First-principles data

Calculations on MgHfSn [P63/mmc] with r²SCAN yield a shear modulus G of 38 GPa and a Young's modulus of 100 GPa.